r²SCAN+rVV10 run on tetragonal Ba₂ZrS₄ (I4/mmm), neutral Ba vacancy, Ba-rich limit finished: net moment change = 0.0 μB